Formula, Space group, Functional, Result
Ba2TaNb4O9, "P4/mmm, No. 123", DFT (r2SCAN), unit-cell volume (Z = 1) 213.9 Å³
Na3VO4·3H2O, "R3, No. 146", r²SCAN+rVV10, "cell volume V (hexagonal axes, 51 atoms) 466.7 Å³; volume per atom 9.150 Å³"